Calculated properties

Q: What does r²SCAN give for NaCuBr₂ (sodium copper bromide) in R3̄m?
A: The unit cell volume (hexagonal axes, 12 atoms) is 267.5 Å³ and the volume per atom is 22.30 Å³.

Task: estimate the rev-vdW-DF2 result for Ge2Sb2Se5 in P-3m1.
Answer: unit cell volume 225.9 Å³ and number of atoms in the cell 9

Task: estimate the GGA-PBEsol result for ordered Zr₀.₅Hf₀.₅MoSi₂ in Pmm2.
Answer: unit cell volume 128.6 Å³, number of atoms in the cell 8 and volume per atom 16.08 Å³

Task: estimate the r²SCAN result for Zr3NbC4 in R-3m.
Answer: unit cell volume (hexagonal axes, Z = 3) 301.7 Å³

Q: What does HSE06 give for Ba₂AlUO₆ (barium aluminum uranium oxide) in Fm3̄m?
A: The unit-cell volume is 553.2 Å³, the number of formula units Z is 4 and the volume per atom is 13.83 Å³.

Task: estimate the HSEsol result for ordered Hf₀.₂₅Zr₀.₇₅Ga in Cm.
Answer: volume of the conventional unit cell 298.0 Å³, number of atoms in the cell 16 and volume per atom 18.62 Å³

Q: What does MACE-MPA-0 (machine-learned potential) give for Zn₂Cd₂La₄Sb₃PO₄ in Fmm2?
A: The cell volume (64 atoms) is 1381 Å³.

Q: What does revPBE give for intermetallic VAu₂ in Cmcm?
A: The unit cell volume (Z = 4) is 206.0 Å³ and the volume per atom is 17.17 Å³.